Computed values

DFT-r2SCAN predicts that gadolinium gallium oxide (Gd3GaO6) (Cmc21) has an upper bound on the polarization switching barrier of 221 meV/atom, an upper limit on the depth of the polar energy well of 221 meV/atom, an upper limit on the intrinsic ferroelectric switching field Esw of 188 MV/cm and an excess energy of the non-polar reference phase over the polar crystal of 221 meV/atom. DFT-r2SCAN gives delta-bismuth triborate an upper bound on the polarization switching barrier of 159 meV/atom, an upper limit on the depth of the polar energy well of 145 meV/atom and an excess energy of the non-polar reference phase over the polar crystal of 152 meV/atom. r²SCAN+U predicts that CuNiF4 (Pc) has an upper bound on the polarization switching barrier of 310 meV/atom, an upper limit on the depth of the polar energy well of -17.5 meV/atom, an upper limit on the intrinsic ferroelectric switching field Esw of 251 MV/cm and an excess energy of the non-polar reference phase over the polar crystal of -17.5 meV/atom.